At the rVV10 level, the copper fluoride CuF (space group F-43m, #216) shows a cell volume of 114.6 Å³ and a number of formula units Z of 4.
According to TPSS, Ca4GeS5 (space group I4, #79) has a unit cell volume (Z = 2) of 455.0 Å³ and a volume per atom of 22.75 Å³.
According to rev-vdW-DF2, the lead sulfide PbS (space group P63mc, #186) has a cell volume (Z = 2) of 108.1 Å³.
According to PBEsol, FeAu12In3 intermetallic (space group P4/mmm, #123) has a conventional cell volume of 279.2 Å³, a number of atoms in the cell of 16 and a volume per atom of 17.45 Å³.
At the r2SCAN level, the bismuth platinum selenide BiPtSe (space group P3m1, #156) shows a unit-cell volume of 70.65 Å³ and a number of atoms in the cell of 3.
According to AM05, Al2GaB2Sb5 (space group R3m, #160) has a volume of the unit cell (hexagonal axes) of 735.2 Å³, a number of atoms in the cell of 30 and a volume per atom of 24.51 Å³.
According to PBE, BaSrGe2S6 (space group P-6m2) has a unit cell volume of 235.7 Å³, a number of formula units Z of 1 and a volume per atom of 23.57 Å³.
At the r²SCAN+D4 level, the thorium sulfide Th2S3 (space group Pnma, #62) shows a cell volume of 464.8 Å³ and a number of formula units Z of 4.
According to vdW-DF3-opt2, Ga2PSb (space group Pmn21, #31) has a unit-cell volume of 195.9 Å³ and a number of atoms in the cell of 8.
According to AM05, LuNi2 Laves phase (space group Fd-3m) has a cell volume of 338.6 Å³ and a number of formula units Z of 8.
According to r²SCAN+rVV10, Zn8Al intermetallic (space group I4/mmm, #139) has a volume of the conventional unit cell of 258.5 Å³ and a number of formula units Z of 2.
At the GAM level, Ta2RhCo intermetallic (space group Pmmm, #47) shows a volume of the conventional unit cell of 60.37 Å³, a number of atoms in the cell of 4 and a volume per atom of 15.09 Å³.
At the r2SCAN level, AgTlGeSe4 (space group I-4) shows a volume of the unit cell (14 atoms) of 379.4 Å³.
At the PBEsol level, In4SnTe5 (space group I4/mmm) shows a unit cell volume of 592.4 Å³ and a number of atoms in the cell of 20.
According to r2SCAN, ScCaSbS (space group P4/nmm, #129) has a cell volume V of 194.5 Å³, a number of atoms in the cell of 8 and a volume per atom of 24.31 Å³.
At the PBEsol level, GeSnO4 (space group P21/c) shows a unit-cell volume of 128.8 Å³, a number of formula units Z of 2 and a volume per atom of 10.73 Å³.
At the LDA level, the strontium iron zirconium oxide SrFe2ZrO6 (space group P4/mmm, #123) shows a volume of the conventional unit cell (10 atoms) of 98.62 Å³ and a volume per atom of 9.862 Å³.
At the r2SCAN level, Ba4Si2Se7S (space group Pm, #6) shows a unit-cell volume of 424.7 Å³ and a number of atoms in the cell of 14.
According to r2SCAN, the aluminum telluride Al2Te3 (space group Imm2, #44) has a unit cell volume of 327.2 Å³ and a number of atoms in the cell of 10.
According to vdW-DF3-opt1, Zn2NH (space group R-3m, #166) has a unit cell volume (hexagonal axes, 12 atoms) of 118.9 Å³ and a volume per atom of 9.908 Å³.
According to PBEsol, CdZr2Mo intermetallic (space group P4/mmm, #123) has a unit cell volume (4 atoms) of 78.54 Å³.
According to r²SCAN+rVV10, the thallium osmium bromide Tl5Os2Br12 (space group P-1, #2) has a unit cell volume (Z = 1) of 646.4 Å³.
According to r2SCAN, kurgantaite (SrCaB5O9Cl·H2O) has a cell volume of 208.4 Å³ and a number of atoms in the cell of 20.
At the SevenNet-0 (machine-learned potential) level, K2Ca2SbBi (space group P4mm, #99) shows a cell volume V of 244.6 Å³ and a number of atoms in the cell of 6.